First-principles data

We ran r2SCAN meta-GGA on Zn2PdHf (No. 216) and found that its calculated band gap is 0.0 eV. When BaSeO3 (No. 9) is calculated with DD-RSH-CAM with spin-orbit coupling, the calculated band gap is 5.7 eV. We ran HSE06 hybrid DFT on Cd2MgO3 (No. 164) and found that its calculated band gap is 2.1 eV. We ran GW (G0W0@r²SCAN) on NbBi3O7 (No. 2) and found that its calculated band gap is 3.6 eV. When WLiNaO4 (No. 82) is calculated with PBE0, the calculated band gap is 7.4 eV. We ran DSH on YLuH2O2S2 (Pm) (-1.2% biaxial strain in the (001) plane) and found that its calculated band gap is 4.3 eV. When GaCoTeO6 (No. 102) is calculated with HSE06 hybrid DFT, the calculated band gap is 3.3 eV. When La2MgPbO5 (No. 71) (on the lattice of BaMgLa2O5) is calculated with HSE06 hybrid DFT, the calculated band gap is 2.8 eV.